Q: What does MACE-MPA-0 (machine-learned potential) give for Ta2HfCN2 (P-3m1)?
A: The volume of the unit cell (6 atoms) is 67.23 Å³.

Task: estimate the rev-vdW-DF2 result for RhPt2PdSe4I2F2 (Pm).
Answer: volume of the unit cell (12 atoms) 268.0 Å³

Q: What does r2SCAN give for InGe (P-1)?
A: The volume of the unit cell is 1788 Å³, the number of formula units Z is 36 and the volume per atom is 24.84 Å³.

Task: estimate the HSE06 result for VGe3S8 (Immm) (remark: not the ground state; doubtful).
Answer: volume of the unit cell 461.5 Å³ and number of atoms in the cell 24

Q: What does rVV10 give for AlRh2Ni (P4/mmm)?
A: The volume of the unit cell is 53.21 Å³, the number of atoms in the cell is 4 and the volume per atom is 13.30 Å³.

Q: What does r2SCAN give for BaB2O4 (P212121)?
A: The volume of the unit cell (Z = 4) is 359.8 Å³.

Q: What does r2SCAN give for hafnium pyroarsenate (C2/c)?
A: The volume of the unit cell is 762.0 Å³, the number of atoms in the cell is 40 and the volume per atom is 19.05 Å³.

Q: What does PET-OMat-S (machine-learned potential) give for AlIn2Sb3 (C222)?
A: The volume of the unit cell (24 atoms) is 822.5 Å³.

Q: What does PBEsol give for NbMoCSi (R3m)?
A: The volume of the unit cell (hexagonal axes, Z = 3) is 160.2 Å³.

Task: estimate the r2SCAN result for AgNi2Pt6Fe3 (C2/m).
Answer: volume of the unit cell 338.1 Å³ and number of atoms in the cell 24

Task: estimate the HSE06 result for ZrLi2Se2S (Immm).
Answer: volume of the unit cell 234.7 Å³ and number of formula units Z 2

Task: estimate the PET-OMat-S (machine-learned potential) result for Al2Cr3MnB4 (Cm).
Answer: volume of the unit cell 186.8 Å³ and number of formula units Z 2

Q: What does r2SCAN give for PaRaO3 (Pnma)?
A: The volume of the unit cell is 364.4 Å³ and the number of formula units Z is 4.

Q: What does PBEsol give for Sn6AsTe3S2 (C2/m)?
A: The volume of the unit cell (Z = 2) is 647.5 Å³.

Q: What does HSE06+D3 give for GaCdHgKPo4 (I-4)?
A: The volume of the unit cell is 540.0 Å³ and the number of formula units Z is 2.

Task: estimate the PW91 result for SiGe (P-3m1).
Answer: volume of the unit cell (4 atoms) 89.58 Å³

Q: What does HSE06 give for RhTa (Pmma)?
A: The volume of the unit cell (Z = 2) is 62.48 Å³.

Task: estimate the r2SCAN result for BeZn3S4 (P-43m).
Answer: volume of the unit cell 145.5 Å³, number of atoms in the cell 8 and volume per atom 18.18 Å³

Q: What does BEEF-vdW give for Cd6Se3STe2 (C2)?
A: The volume of the unit cell is 767.4 Å³ and the number of atoms in the cell is 24.

Q: What does MACE-MPA-0+D3(BJ) (machine-learned potential) give for Hg2CdTe3 (P3m1)?
A: The volume of the unit cell is 211.6 Å³, the number of atoms in the cell is 6 and the volume per atom is 35.26 Å³.

Q: What does r2SCAN give for GaLi7Si2 (R3m)?
A: The volume of the unit cell (hexagonal axes) is 440.7 Å³ and the number of atoms in the cell is 30.

Q: What does PBEsol give for ZrAgNO (P4/mmm)?
A: The volume of the unit cell is 48.16 Å³ and the number of formula units Z is 1.

Task: estimate the r2SCAN result for SnAg2 (C2/c).
Answer: volume of the unit cell 238.2 Å³, number of atoms in the cell 12 and volume per atom 19.85 Å³

Task: estimate the LDA result for PtK2C2 (P-3m1).
Answer: volume of the unit cell 110.2 Å³, number of atoms in the cell 5 and volume per atom 22.03 Å³

Q: What does r2SCAN+U give for Cs3Ni2As3O10 (P1)?
A: The volume of the unit cell (72 atoms) is 1328 Å³.

Q: What does PBE give for beta-germanium telluride?
A: The volume of the unit cell (8 atoms) is 221.2 Å³ and the volume per atom is 27.65 Å³.

Q: What does LDA give for KLi2F3 (Immm)?
A: The volume of the unit cell is 129.0 Å³, the number of formula units Z is 2 and the volume per atom is 10.75 Å³.

Task: estimate the PBE+D3 result for GaBH4Cl2 (P21/m).
Answer: volume of the unit cell 262.6 Å³ and number of atoms in the cell 16

Q: What does rSCAN give for Zn3Cu2 (P-3m1)?
A: The volume of the unit cell (Z = 1) is 71.07 Å³ and the volume per atom is 14.21 Å³.

Task: estimate the r2SCAN result for Ca3SrSb4 (P-62m).
Answer: volume of the unit cell 814.8 Å³, number of formula units Z 3 and volume per atom 33.95 Å³

Q: What does PBE give for Sn3SrBa2O9 (P4/mmm)?
A: The volume of the unit cell is 216.4 Å³ and the number of formula units Z is 1.

Task: estimate the r2SCAN result for Dy3CoGaS7 (P63).
Answer: volume of the unit cell (Z = 2) 487.7 Å³